formula & symmetry & theory & plasma energy [eV] & Fermi-surface rms average of v$_F$ [×10⁵ m/s] & electrical resistivity times electron MFP [×10⁻¹⁶ Ω m²] & smallest principal plasma frequency [eV] & highest plasma frequency ω$_p$ in any direction [eV] & ρλ along the most favorable axis [×10⁻¹⁶ Ω m²] \\
\hline
BaCa2Mg9 & R-3m & r2SCAN meta-GGA & 3.80 & 4.87 & 18.7 & 3.74 & 3.92 & 18.3 \\